Calculated properties

When a substitutional Ta impurity at the Hf site ($\mathrm{Ta_{Hf}}$) in OI-hafnia is calculated with DFT-HSE06, the trap level E$_t$ − E$_v$ (+/0) is 4.63 eV, the donor ionization energy (+/0) is 1.34 eV, the acceptor ionization energy (0/−) is 5.15 eV and the trap depth E$_c$ − E$_t$ (0/−) is 0.82 eV.
When Ni on Ge's site in Ca4GeN4 in P21/c is calculated with r2SCAN with HSE06 band edges, the acceptor ionization energy (0/−) is 1.61 eV and the trap depth E$_c$ − E$_t$ (0/−) is 0.85 eV.
When Se on In's site in AgIn5Se8 in P-42m (site 4m at 0 0.5 0.25) is calculated with r2SCAN+rVV10 with HSE06 band edges, the trap level E$_t$ − E$_v$ (+/0) is 0.35 eV, the donor ionization energy (+/0) is 0.83 eV, the acceptor ionization energy (0/−) is 0.75 eV and the trap depth E$_c$ − E$_t$ (0/−) is 0.43 eV.
When a Ge–Ge defect pair ($\mathrm{Ge_{La}}$–$\mathrm{Ge_{La}}$) in A-type lanthana is calculated with DFT-HSE06, the trap level E$_t$ − E$_v$ (2+/0) is 2.98 eV, the trap depth E$_c$ − E$_t$ (2+/0) is 2.33 eV, the trap level E$_t$ − E$_v$ (0/2−) is 3.56 eV and the trap depth E$_c$ − E$_t$ (0/2−) is 1.74 eV.
When a Cu–C defect pair ($\mathrm{Cu_{i}}$–$\mathrm{C_{O}}$) in alpha-quartz silica is calculated with DFT-r2SCAN (remark: the host may rearrange around C_O–Cu_i(-3); C_O–Cu_i(-3) may not be converged), the trap level E$_t$ − E$_v$ (−/3−) is 6.51 eV.
We ran DFT-HSE06 on a substitutional Ta impurity at the Zr site ($\mathrm{Ta_{Zr}}$) in Zr(PO$_4$)F in No. 15 and found that its trap level E$_t$ − E$_v$ (+/0) is 4.40 eV, its donor ionization energy (+/0) is 1.73 eV, its acceptor ionization energy (0/−) is 5.78 eV and its trap depth E$_c$ − E$_t$ (0/−) is 0.35 eV.
We ran DFT-HSE06 on a substitutional Ni impurity at the Ga site ($\mathrm{Ni_{Ga}}$) in AgGaSiS$_4$ in No. 82 and found that its acceptor ionization energy (0/−) is 0.75 eV, its trap depth E$_c$ − E$_t$ (0/−) is 2.81 eV, its trap level E$_t$ − E$_v$ (−/2−) is 3.06 eV and its trap depth E$_c$ − E$_t$ (−/2−) is 0.50 eV.
When an O-site vacancy ($\mathrm{V_{O}}$) in 2H-cuprous aluminate is calculated with DFT-HSE06 (remark: further charges may be stable), the trap level E$_t$ − E$_v$ (2+/+) is 0.29 eV, the trap depth E$_c$ − E$_t$ (2+/+) is 3.20 eV, the trap level E$_t$ − E$_v$ (+/0) is 0.96 eV and the donor ionization energy (+/0) is 2.54 eV.
When a substitutional Se impurity at the Te site ($\mathrm{Se_{Te}}$) in ordered Ba$_{0.5}$Ca$_{0.5}$Te$_2$ in No. 125 is calculated with r2SCAN+rVV10 with HSE06 band edges, the acceptor ionization energy (0/−) is 0.72 eV and the trap depth E$_c$ − E$_t$ (0/−) is 0.13 eV.
When an Y self-interstitial ($\mathrm{Y_{i}}$) in YF$_3$ (yttrium fluoride) in No. 165 is calculated with r2SCAN with HSE06 band edges, the acceptor ionization energy (0/−) is 8.47 eV and the trap depth E$_c$ − E$_t$ (0/−) is 1.55 eV.
We ran r2SCAN with HSE06 band edges on a Hf self-interstitial ($\mathrm{Hf_{i}}$) in BaHfN$_2$ in No. 129 (remark: further charges may be stable) and found that its trap level E$_t$ − E$_v$ (4+/3+) is 2.19 eV, its trap depth E$_c$ − E$_t$ (4+/3+) is 0.10 eV, its trap level E$_t$ − E$_v$ (3+/2+) is 2.23 eV, its trap depth E$_c$ − E$_t$ (3+/2+) is 0.06 eV, its trap level E$_t$ − E$_v$ (2+/+) is 2.26 eV and its trap depth E$_c$ − E$_t$ (2+/+) is 0.02 eV.
We ran DFT-HSE06 on a substitutional vanadium impurity at the Mo site in scheelite-type barium molybdate and found that its trap level E$_t$ − E$_v$ (2+/+) is 0.95 eV, its trap depth E$_c$ − E$_t$ (2+/+) is 4.63 eV, its trap level E$_t$ − E$_v$ (+/−) is 1.83 eV and its trap depth E$_c$ − E$_t$ (+/−) is 3.75 eV.
We ran DD-RSH-CAM on an O-on-Si antisite defect ($\mathrm{O_{Si}}$) in Sr$_3$SiO in No. 62 (remark: further charges may be stable) and found that its trap level E$_t$ − E$_v$ (+/0) is 0.30 eV and its donor ionization energy (+/0) is 0.35 eV.
When a substitutional F impurity at the O site ($\mathrm{F_{O}}$) in SrSnSi$_3$O$_9$ in No. 188 (12l site at (0.09, 0.4, 0.11)) is calculated with r2SCAN with HSE06 band edges, the trap level E$_t$ − E$_v$ (+/−) is 4.50 eV and the trap depth E$_c$ − E$_t$ (+/−) is 1.23 eV.
When a substitutional N impurity at the O site ($\mathrm{N_{O}}$) in Y$_3$AlO$_6$ in No. 36 (Wyckoff position 4a (0, 0.45, 0.71)) is calculated with DFT-HSE06, the acceptor ionization energy (0/−) is 2.11 eV and the trap depth E$_c$ − E$_t$ (0/−) is 3.97 eV.
When a substitutional Nb impurity at the Hf site ($\mathrm{Nb_{Hf}}$) in scheelite-type hafnium germanate is calculated with r2SCAN with HSE06 band edges, the trap level E$_t$ − E$_v$ (+/0) is 3.55 eV, the donor ionization energy (+/0) is 2.66 eV and the acceptor ionization energy (0/−) is 5.03 eV.
When interstitial H in CuAu-I ordered InGaAs2 in P-4m2 is calculated with DD-RSH-CAM, the trap level E$_t$ − E$_v$ (+/0) is 0.80 eV and the donor ionization energy (+/0) is 0.00 eV.
When a substitutional Sb impurity at the Se site ($\mathrm{Sb_{Se}}$) in Rb$_3$GePSe$_7$ in No. 2 (crystallographic site 2i, (x, y, z) = (0.04, 0.93, 0.69)) is calculated with DFT-HSE06, the trap level E$_t$ − E$_v$ (+/0) is 0.98 eV, the donor ionization energy (+/0) is 1.52 eV, the acceptor ionization energy (0/−) is 1.50 eV and the trap depth E$_c$ − E$_t$ (0/−) is 1.00 eV.
When a substitutional Ce impurity at the Al site ($\mathrm{Ce_{Al}}$) in aluminum-hafnium-oxygen glass (25 at.% Al, 12.5 at.% Hf and 62.5 at.% O) (⟨…⟩ over sites) is calculated with DFT-HSE06 (remark: this method failed its lab check; a learned potential made the glass), the trap level E$_t$ − E$_v$ (+/0) is 2.94 eV and the donor ionization energy (+/0) is 2.79 eV.
When a substitutional La impurity at the Ba site ($\mathrm{La_{Ba}}$) in NaBa$_4$Sb$_3$O$_{12}$ in No. 229 is calculated with r2SCAN with HSE06 band edges (remark: further charges may be stable), the trap level E$_t$ − E$_v$ (+/0) is 3.57 eV and the donor ionization energy (+/0) is 0.01 eV.
When a Mo-on-Lu antisite defect ($\mathrm{Mo_{Lu}}$) in Na$_2$LuMoO$_4$(PO$_4$) in No. 73 is calculated with DD-RSH-CAM, the trap level E$_t$ − E$_v$ (3+/2+) is 2.13 eV, the trap depth E$_c$ − E$_t$ (3+/2+) is 6.06 eV, the trap level E$_t$ − E$_v$ (2+/+) is 3.08 eV, the trap depth E$_c$ − E$_t$ (2+/+) is 5.11 eV, the trap level E$_t$ − E$_v$ (+/0) is 4.76 eV and the donor ionization energy (+/0) is 3.43 eV.
We ran DFT-HSE06 on a substitutional B impurity at the Se site ($\mathrm{B_{Se}}$) in 2H-tungsten diselenide and found that its acceptor ionization energy (0/−) is 0.25 eV and its trap depth E$_c$ − E$_t$ (0/−) is 1.27 eV.
When a substitutional C impurity at the N site ($\mathrm{C_{N}}$) in CaMg$_3$SiN$_4$ in No. 88 (16f lattice site located at 0.05, 0.43, 0.7) is calculated with DD-RSH-CAM, the trap level E$_t$ − E$_v$ (+/0) is 1.41 eV, the donor ionization energy (+/0) is 2.95 eV, the acceptor ionization energy (0/−) is 2.09 eV and the trap depth E$_c$ − E$_t$ (0/−) is 2.27 eV.
When a Se-site vacancy ($\mathrm{V_{Se}}$) in RuAsSe in No. 4 (Wyckoff position 2a (0.35, 0.88, 0.88)) is calculated with DD-RSH-CAM, the acceptor ionization energy (0/−) is 0.80 eV, the trap depth E$_c$ − E$_t$ (0/−) is 0.72 eV, the trap level E$_t$ − E$_v$ (−/2−) is 1.04 eV and the trap depth E$_c$ − E$_t$ (−/2−) is 0.49 eV.
When a C-site vacancy ($\mathrm{V_{C}}$) in Al$_3$BC$_3$ in No. 185 (6c position, (x, y, z) = (0.33, 0, 0.02)) is calculated with DFT-HSE06 (remark: further charges may be stable), the trap level E$_t$ − E$_v$ (2+/+) is 1.31 eV, the trap level E$_t$ − E$_v$ (+/0) is 1.73 eV, the donor ionization energy (+/0) is 0.85 eV, the acceptor ionization energy (0/−) is 2.49 eV and the trap depth E$_c$ − E$_t$ (0/−) is 0.08 eV.
We ran DD-RSH-CAM on S on Cd's site in Hg3CdS4 in I-42m (remark: further charges may be stable) and found that its trap level E$_t$ − E$_v$ (4+/3+) is 0.21 eV, its trap depth E$_c$ − E$_t$ (4+/3+) is 0.78 eV, its trap level E$_t$ − E$_v$ (3+/2+) is 0.33 eV, its trap depth E$_c$ − E$_t$ (3+/2+) is 0.66 eV, its trap level E$_t$ − E$_v$ (2+/+) is 0.35 eV and its trap depth E$_c$ − E$_t$ (2+/+) is 0.65 eV.
When Mo vacancy in MgMoTeO6 in P21212 is calculated with DFT-HSE06, the trap level E$_t$ − E$_v$ (2+/+) is 1.10 eV, the trap depth E$_c$ − E$_t$ (2+/+) is 3.09 eV, the trap level E$_t$ − E$_v$ (+/0) is 1.12 eV, the donor ionization energy (+/0) is 3.07 eV, the trap level E$_t$ − E$_v$ (0/2−) is 1.79 eV and the trap depth E$_c$ − E$_t$ (0/2−) is 2.40 eV.
When N on S's site in Ag2BeGeS4 in I-4 is calculated with r2SCAN with HSE06 band edges, the acceptor ionization energy (0/−) is 0.74 eV and the trap depth E$_c$ − E$_t$ (0/−) is 1.91 eV.
When Sc vacancy in YSc2N3 in P-3m1 is calculated with r2SCAN with HSE06 band edges (remark: further charges may be stable), the trap level E$_t$ − E$_v$ (3+/3−) is 0.24 eV and the trap depth E$_c$ − E$_t$ (3+/3−) is 0.67 eV.
When a Cu-site vacancy ($\mathrm{V_{Cu}}$) in CuGaTeS in No. 9 is calculated with DFT-HSE06, the acceptor ionization energy (0/−) is 0.04 eV and the trap depth E$_c$ − E$_t$ (0/−) is 1.59 eV.
When a substitutional Cr impurity at the Al site ($\mathrm{Cr_{Al}}$) in Ba$_2$Al$_2$O$_5$ in No. 74 is calculated with DFT-HSE06 (remark: The perfect crystal gains by a distortion that a defect or a carrier set off in another calculation, so it is probably unstable at 0 K, and these numbers are for the undistorted form), the trap level E$_t$ − E$_v$ (−/2−) is 3.39 eV and the trap depth E$_c$ − E$_t$ (−/2−) is 0.77 eV.
When a substitutional C impurity at the O site ($\mathrm{C_{O}}$) in La$_2$(SeO$_3$)$_3$ (lanthanum selenite) in No. 62 (Wyckoff 8d, x = 0.06, y = 0.66, z = 0.76) is calculated with DD-RSH-CAM, the trap level E$_t$ − E$_v$ (4+/2+) is 2.15 eV, the trap depth E$_c$ − E$_t$ (4+/2+) is 4.41 eV, the trap level E$_t$ − E$_v$ (2+/+) is 2.64 eV, the trap depth E$_c$ − E$_t$ (2+/+) is 3.93 eV, the trap level E$_t$ − E$_v$ (+/0) is 3.23 eV and the donor ionization energy (+/0) is 3.33 eV.